DFT results

According to GGA-PBEsol, IrAl3 in Cmcm has an electron-phonon resistivity at 300 K of 15.9 uOhm cm. According to r²SCAN, SrNi2Ge2 in I4/mmm has a volume per atom of 17.8 Å3/atom. At the GGA-PBEsol level, Mo3N in R-3c shows an electron-phonon resistivity at 300 K of 36.1 uOhm cm. At the r²SCAN-L level, ordered Mg0.5Zn0.5CuO2 in Pmm2 (ordered, space group Pmm2, 33% unlike pairs) shows a DOS within ~0.4 eV of E_F of 0.584 states/eV per atom. According to r²SCAN, SrTiO in P4/nmm has a calculated density of 4.61 g cm⁻³, an energy above the lowest-energy combination of other phases of 191 meV atom⁻¹, an atomisation energy per atom of 4.92 eV atom⁻¹ and a D(E_F) of 0.35 per eV per atom. At the r²SCAN+rVV10 level, Fm-3m PbS(110) on C2/m BaBiO3(10-1) shows a work of separation W_sep of 0.906 J m⁻², a minimum atom–atom distance between film and substrate of 1.66 Å and an interface dipole (ID) of 0.166 eV. At the DFT-LDA level, Be4SO3 in P-43m shows a CBM effective mass of 0.70 m₀. At the r²SCAN level, Zn2SiS2 in Imm2 (temperature: 300) shows a κ_L along the highest-κ direction at 300 K (r2SCAN, BTE) of 13.76 W/(m·K), an isotropic average of the lattice thermal conductivity tensor at 300 K without isotopic disorder (phonon Boltzmann equation, r2SCAN meta-GGA) of 13.00 W/(m·K), a four-phonon (4ph) share of scattering among the phonons responsible for heat transport at 300 K from the Peierls–Boltzmann equation in r2SCAN of 9.6 %, a thermal-conductivity-weighted median phonon mean free path at 300 K from r2SCAN BTE calculations of 249.0 nm, a BTE-calculated LTC along the a axis at 300 K using r2SCAN of 13.76 W/(m·K) and a κ_L along b at 300 K (r2SCAN, phonon BTE) of 11.01 W/(m·K). At the r²SCAN level, AcFeO6Br in P312 (remark: doubtful: the run may have ended in a false, metastable or unconverged electronic or spin state) shows a net magnetization of 0.35 μB/atom. According to r²SCAN, BaMg2Ga4Al in R-3m has an imaginary part of the dielectric constant due to interband transitions at 3 eV of 12 and an imaginary part of the dielectric constant due to interband transitions at 5 eV of 2.9. At the r²SCAN level, NbPt2 in Immm shows a lowest optical-branch frequency at the BZ center (negative for an imaginary mode) of 104.8 1/cm, a total EPC strength λ of 0.427 and an electron MFP at 300 K of 8.376 nm. According to r²SCAN+rVV10, Cs3In2Br9 in P63/mmc has a conduction-band effective mass parallel to the ab plane of 0.63 m₀ and an effective mass of electrons along the crystallographic c axis of 1.2 m₀. At the r²SCAN level, BaPd2Pt in R-3m shows a first-neighbor distance r(Pd–Pt) of 2.68 Å, a first-neighbor distance r(Ba–Pd) of 3.22 Å and a first-neighbor distance r(Ba–Pt) of 3.26 Å. According to r²SCAN with HSE06 band edges, N on P's site in beta-RuP4 in P-1 (site 2i at 0.27 0.43 0.45) (remark: further charges may be stable) has a no-phonon line energy for hole trapping by the defect in charge state -1 of 1.60 eV, a relaxation energy E_rel (hole capture, initial charge -1) of 0.16 eV, a mean phonon energy E_ph for capture of a hole by the -1 charge state of 36 meV, a HR factor S, lower limit (h⁺ capture, charge state -1) of 4.5, a classical energy barrier for hole capture by multiphonon emission at charge -1 of 3.11 eV and a PL band maximum ħω_max for radiative capture of a VBM hole in charge state -1 of 1.43 eV. At the r²SCAN and r²SCAN+rVV10 level, gold cyanide in P6mm (remark: signs depend on the cell's orientation) shows an ionic Pockels coefficient r51 of -0.48 pm/V, an ionic Pockels coefficient r13 of 0.09 pm/V and an ionic Pockels coefficient r33 of 0.58 pm/V. At the r²SCAN level, the (10-11) surface plane of alpha-aluminum oxide (top layer O, then Al, O and Al) shows an E − E_VBM of occupied surface states of 1.17 eV, a lowest empty surface level below the bottom of the conduction band of 1.29 eV and an azimuthally averaged tensile surface stress of 0.0 N/m.